DFT results

Task: estimate the DFT-HSE06 result for UNa₂Sb₂S₆ (No. 12).
Answer: calculated least direct gap 2.16 eV

Q: What does r2SCAN with HSE06 band edges give for Si on Ga's site in ZnGa3ON3 (P1) (site 1a at 0.16 0.83 0.75) (remark: further charges may be stable)?
A: The transition level below conduction band (+1/0) is 0.03 eV.